With PBEsol, we obtain for PbCd2SnSe4 (Pmmm) a volume of the conventional unit cell (8 atoms) of 198.4 Å³. Calculations on BaBi2Ta2O9 (I4/mmm) with r2SCAN yield a unit cell volume of 383.9 Å³, a number of atoms in the cell of 28 and a volume per atom of 13.71 Å³. With PET-MAD-S 1.6 (machine-learned potential), we obtain for NaMgF3 (Pm-3m) a cell volume (Z = 1) of 58.65 Å³. Calculations on Ta2Ni9Au (P4/mmm) with r2SCAN yield a cell volume V (12 atoms) of 145.0 Å³. With PBEsol, we obtain for RuPtNi2Al2 (P4mm) a unit cell volume (6 atoms) of 75.24 Å³ and a volume per atom of 12.54 Å³. With r2SCAN, we obtain for In3Al3As4Sb2 (Cm) a cell volume of 664.2 Å³ and a number of formula units Z of 2. With r2SCAN, we obtain for Nd3BiO6 (Ia-3) a conventional cell volume of 1379 Å³, a number of formula units Z of 8 and a volume per atom of 17.24 Å³. With r2SCAN+rVV10, we obtain for PtGeS2Se (C2/m) a unit cell volume of 452.0 Å³ and a number of formula units Z of 4. With optPBE-vdW, we obtain for tetragonal MnN a cell volume of 36.06 Å³ and a number of atoms in the cell of 4. Calculations on CuGe2HfO5 (P3m1) with rVV10 yield a unit cell volume of 134.6 Å³ and a number of formula units Z of 1. Calculations on In3NAsSb (Cm) with r2SCAN yield a cell volume V (Z = 2) of 302.7 Å³. With PET-OMAD-S (machine-learned potential), we obtain for Ti5B2Si (I4/mcm) a volume of the unit cell of 418.8 Å³ and a number of atoms in the cell of 32. With optB88-vdW, we obtain for SrPtAs2 (P2/m) a unit cell volume of 95.39 Å³ and a number of formula units Z of 1. With PBE, we obtain for CdTe a volume of the conventional unit cell of 290.0 Å³ and a number of atoms in the cell of 8. Calculations on BeZn2Te3 (Imm2) with PBEsol yield a unit cell volume of 309.7 Å³, a number of atoms in the cell of 12 and a volume per atom of 25.80 Å³. Calculations on In4Pb (C2/m) with PBEsol yield a conventional cell volume (10 atoms) of 265.9 Å³. With SevenNet-l3i5 (machine-learned potential), we obtain for wurtzite SiGe (P63mc) a volume of the unit cell of 87.67 Å³ and a number of formula units Z of 2. Calculations on MnInSi (Pmmm) with PBEsol yield a conventional cell volume (6 atoms) of 99.76 Å³. With LDA, we obtain for CsC (P-62m) a unit cell volume of 346.5 Å³ and a number of atoms in the cell of 12. Calculations on Rb2Cu3NpF12 (C2) with r2SCAN+U+rVV10 yield a conventional cell volume (Z = 2) of 555.1 Å³ and a volume per atom of 15.42 Å³. With Stillinger-Weber (force field), we obtain for ordered CdS0.25Se0.25Te0.5 (P-42m) a unit cell volume of 239.5 Å³ and a number of atoms in the cell of 8. Calculations on GeSi3C4 (R3m) with PBE yield a volume of the unit cell (hexagonal axes, 24 atoms) of 263.9 Å³. With PET-MAD-S 1.6 (machine-learned potential), we obtain for α-quartz SiO2 a cell volume of 113.8 Å³ and a number of atoms in the cell of 9. With HISS, we obtain for Ir5Tl (Cmmm) a unit cell volume of 179.9 Å³ and a number of atoms in the cell of 12.